{"compound": "Ga2InBN4", "space_group": "No. 6", "method": "DFT (PBEsol)", "cell volume V [Å³]": 86.52, "number of formula units Z": 1}
{"compound": "W3Ge", "space_group": "Pm-3n", "method": "DFT (PBEsol)", "volume of the conventional unit cell (Z = 2) [Å³]": 120.9}
{"compound": "Li6ZnGe2", "space_group": "No. 12", "method": "r2SCAN meta-GGA", "volume of the conventional unit cell [Å³]": 298.4, "number of atoms in the cell": 18}
{"compound": "Ru3Ni2", "space_group": "No. 65", "method": "PET-OMat-S (machine-learned potential)", "volume of the conventional unit cell [Å³]": 126.9, "number of formula units Z": 2}
{"compound": "PtAg3", "space_group": "No. 139", "method": "DFT (PBEsol)", "volume of the unit cell (Z = 2) [Å³]": 129.0, "volume per atom [Å³]": 16.12}
{"compound": "HfGeSi4N8", "space_group": "No. 6", "method": "GFN1-xTB (tight binding)", "unit cell volume [Å³]": 168.7, "number of atoms in the cell": 14}
{"compound": "Mg2AlSi2N5", "space_group": "No. 9", "method": "r2SCAN meta-GGA", "volume of the unit cell (40 atoms) [Å³]": 420.8, "volume per atom [Å³]": 10.52}
{"compound": "In6NP2As3", "space_group": "No. 156", "method": "SCAN", "conventional cell volume (Z = 1) [Å³]": 300.8, "volume per atom [Å³]": 25.07}
{"compound": "TaRuIrRh", "space_group": "No. 47", "method": "DFT-LDA", "unit cell volume (Z = 1) [Å³]": 56.39}
{"compound": "Cs3AlH4I2", "space_group": "No. 5", "method": "r2SCAN meta-GGA", "volume of the unit cell (20 atoms) [Å³]": 644.4}
{"compound": "Pb2ZnTeO6", "space_group": "No. 148", "method": "r2SCAN meta-GGA", "unit cell volume (hexagonal axes) [Å³]": 386.4, "number of formula units Z": 3}
{"compound": "SrCu2AsF8", "space_group": "No. 2", "method": "r2SCAN meta-GGA", "unit cell volume [Å³]": 164.2, "number of formula units Z": 1}
{"compound": "Ag4Cd2Al3", "space_group": "No. 160", "method": "r2SCAN meta-GGA", "conventional cell volume (hexagonal axes) [Å³]": 470.6, "number of atoms in the cell": 27, "volume per atom [Å³]": 17.43}
{"compound": "Hg2(CN2)Cl2", "space_group": "No. 14", "method": "r2SCAN meta-GGA", "cell volume V [Å³]": 570.6, "number of atoms in the cell": 28, "volume per atom [Å³]": 20.38}
{"compound": "WVC2", "space_group": "No. 25", "method": "PET-MAD-S 1.6 (machine-learned potential)", "volume of the conventional unit cell [Å³]": 39.43, "number of formula units Z": 1}
{"compound": "PdZrO3", "space_group": "No. 11", "method": "r2SCAN meta-GGA", "volume of the unit cell (10 atoms) [Å³]": 141.9, "volume per atom [Å³]": 14.19}
{"compound": "YZn2Ga2", "space_group": "No. 139", "method": "r2SCAN meta-GGA", "cell volume [Å³]": 179.3, "number of formula units Z": 2}
{"compound": "K2SCl6", "space_group": "No. 225", "method": "DFT (PBEsol)", "volume of the unit cell [Å³]": 897.2, "number of atoms in the cell": 36}
{"compound": "Ca2Si3GeO10", "space_group": "No. 2", "method": "rigid-ion Morse (force field)", "unit cell volume [Å³]": 173.0, "number of formula units Z": 1}
{"compound": "In5AuSb6", "space_group": "C222", "method": "r2SCAN meta-GGA", "volume of the unit cell (24 atoms) [Å³]": 820.2}
{"compound": "CoFe3Sc2O9", "space_group": "No. 8", "method": "r2SCAN+U", "unit cell volume (30 atoms) [Å³]": 330.0}
{"compound": "Ca2BC2N2(CN)", "space_group": "No. 1", "method": "r2SCAN meta-GGA", "volume of the unit cell (Z = 1) [Å³]": 140.7, "volume per atom [Å³]": 15.63}
{"compound": "Na2SeCl2Br4", "space_group": "No. 87", "method": "r2SCAN0", "unit cell volume [Å³]": 499.3, "number of formula units Z": 2, "volume per atom [Å³]": 27.74}
{"compound": "Rb2MgCrF6", "space_group": "No. 139", "method": "r2SCAN+U", "cell volume [Å³]": 287.2, "number of formula units Z": 2, "volume per atom [Å³]": 14.36}
{"compound": "Na2GaF5", "space_group": "C2/m", "method": "HSE06 hybrid DFT", "unit cell volume (16 atoms) [Å³]": 213.1}
{"compound": "Rh2CuAl9", "space_group": "P-3m1", "method": "r2SCAN+SOC", "volume of the conventional unit cell [Å³]": 172.8, "number of atoms in the cell": 12}
{"compound": "Cu2ZnO3", "space_group": "No. 119", "method": "r2SCAN meta-GGA", "unit cell volume [Å³]": 134.4, "number of atoms in the cell": 12}
{"compound": "Sc2TaNbGe2", "space_group": "No. 115", "method": "rev-vdW-DF2", "unit cell volume [Å³]": 114.0, "number of formula units Z": 1}
{"compound": "Ru2SiGe", "space_group": "P3m1", "method": "optPBE-vdW", "cell volume V [Å³]": 162.4, "number of formula units Z": 3, "volume per atom [Å³]": 13.53}
{"compound": "Ca2Sb3AsP2", "space_group": "P1", "method": "DFT (PBEsol)", "unit cell volume (8 atoms) [Å³]": 204.6}
{"compound": "TaWTe4", "space_group": "No. 31", "method": "DFT (PBEsol)", "volume of the conventional unit cell [Å³]": 300.6, "number of formula units Z": 2}
{"compound": "La4P2O3", "space_group": "No. 187", "method": "MACE-MPA-0 (machine-learned potential)", "cell volume V [Å³]": 196.0, "number of formula units Z": 1}